Calculated properties

Within PBEsol+DMFT, Fe2GaB2 (space group P2/m) is found to have a coefficient of the T-linear term in the electronic heat capacity of 28.505 mJ/(mol K²).
Within r2SCAN meta-GGA, GaCuIrCa2 (space group Imm2, orthorhombic) is found to have an energy above the convex hull of 0.0 meV/atom, an atomisation energy per atom of 4.09 eV atom⁻¹, a density of states at the Fermi level of 0.44 per eV per atom, a γ_band of 5.15 mJ/(mol K²), a ρ of 6.59 g/cc and an energy of formation including the spin-orbit interaction of -0.479 eV atom⁻¹.
V2Cr2C3 (space group C2/m) was studied in r2SCAN+DMFT at 600 K with a fixed double counting, where its smaller of the magnetic-ion shares of the valence and conduction band edge states in DMFT, taken as 0 when no gap exists or a wide band sets it equals 0.00 % and its electronic heat capacity coefficient by DMFT equals 15.19 mJ/(mol K²).
Within r2SCAN meta-GGA, In3Pd5Ba2 (space group Ibam, orthorhombic) is found to have an energy above the convex hull of 75 meV/atom, an atomisation energy per atom of 3.81 eV atom⁻¹, a density of states at the Fermi level of 0.44 per eV per atom, a γ_band of 10.3 mJ/(mol K²) and a ρ of 8.10 g/cc.
SiCaOxNy glass (Si:Ca = 51:49, O:N = 61:39) was studied in r2SCAN+rVV10 (remark: a learned potential made the glass), where its phonon contribution to the entropy at room temperature equals 1.96 k_B per atom and its ZPE equals 86.3 meV/atom.
Within PBEsol+DMFT, RhTa8 (space group I4/mmm, tetragonal) is found to have a coefficient of the T-linear term in the electronic heat capacity of 18.648 mJ/(mol K²).
Pt2PdSb2 (space group R-3m, rhombohedral) was studied in r2SCAN meta-GGA, where its energy above the convex hull equals 2 meV/atom, its atomisation energy per atom equals 4.53 eV atom⁻¹, its density of states at the Fermi level equals 0.35 per eV per atom, its γ_band equals 4.15 mJ/(mol K²), its ρ equals 12.33 g/cc and its energy of formation including the spin-orbit interaction equals -0.394 eV atom⁻¹.
In4Pd5Sr2 (space group Fmmm, orthorhombic) was studied in r2SCAN meta-GGA, where its energy above the convex hull equals 62 meV/atom, its atomisation energy per atom equals 3.72 eV atom⁻¹, its density of states at the Fermi level equals 0.36 per eV per atom, its γ_band equals 9.2 mJ/(mol K²) and its ρ equals 7.74 g/cc.
Mo7Hf (space group Im-3m, cubic) was studied in r2SCAN meta-GGA, where its energy above the convex hull equals 37 meV/atom, its atomisation energy per atom equals 5.75 eV atom⁻¹, its density of states at the Fermi level equals 0.47 per eV per atom, its γ_band equals 8.96 mJ/(mol K²), its ρ equals 10.95 g/cc and its energy of formation including the spin-orbit interaction equals -0.029 eV atom⁻¹.
Within r2SCAN meta-GGA, La2Zn15Al2 (space group R-3m) is found to have an energy above the convex hull of 15 meV/atom, an atomisation energy per atom of 2.26 eV atom⁻¹, a density of states at the Fermi level of 0.20 per eV per atom, a γ_band of 8.7 mJ/(mol K²) and a ρ of 6.99 g/cc.
CrInBaF6 (space group P3m1, trigonal) was studied in r2SCAN+U, where its vibrational entropy S_vib at T = 50 K equals 38.7 J/(mol K), its vibrational entropy S_vib at T = 100 K equals 101.7 J/(mol K), its vibrational entropy S_vib at T = 200 K equals 204.3 J/(mol K), its vibrational entropy S_vib at T = 298 K equals 278.1 J/(mol K), its vibrational entropy S_vib at T = 600 K equals 423.9 J/(mol K) and its vibrational entropy S_vib at T = 1000 K equals 535.5 J/(mol K).
Within r2SCAN+U, MoWFe2Ba4O12 (space group C2, monoclinic) is found to have a vibrational entropy S_vib at T = 50 K of 38 J/(mol K), a vibrational entropy S_vib at T = 100 K of 136 J/(mol K), a vibrational entropy S_vib at T = 200 K of 326 J/(mol K), a vibrational entropy S_vib at T = 298 K of 476 J/(mol K), a vibrational entropy S_vib at T = 600 K of 786 J/(mol K) and a vibrational entropy S_vib at T = 1000 K of 1032 J/(mol K).